First-principles data

HSE06 + SOC run on Ba2GaSnAs in P21/m finished: intrinsic Seebeck coefficient at 300 K with DOS scattering = 372 μV K⁻¹, intrinsic Seebeck coefficient at 600 K with DOS scattering = 207 μV K⁻¹, intrinsic Seebeck coefficient at 900 K with DOS scattering = 149 μV K⁻¹
HSE06 + SOC run on BaSr2CaSb2O in I4mm finished: intrinsic Seebeck coefficient at 600 K with DOS scattering = -696 μV K⁻¹, intrinsic Seebeck coefficient at 900 K with DOS scattering = -501 μV K⁻¹
r2SCAN + SOC run on cesium palladium iodide (Cs2PdI6) in Fm-3m, cubic (remark: The undoped crystal's own electrons and holes change the coefficient by 10 μV/K or more up to 10²⁰ per cm³ at 300 K, up to 10²⁰ at 600 K and up to 10²¹ at 900 K, and the second set's often at heavier doping and lower temperature too. Those values, of which some even have their sign reversed, hang on the gap, and on giving electrons and holes the same relaxation time. r2SCAN usually makes a gap too narrow. HSE06 gives these bands a gap of 0.40 eV) finished: intrinsic Seebeck coefficient at 300 K with DOS scattering = -150 μV K⁻¹, intrinsic Seebeck coefficient at 600 K with DOS scattering = -125 μV K⁻¹, intrinsic Seebeck coefficient at 900 K with DOS scattering = -103 μV K⁻¹
r2SCAN + SOC run on AgAl3As2Se2 in P-4m2, tetragonal finished: intrinsic Seebeck coefficient at 900 K with DOS scattering = -862 μV K⁻¹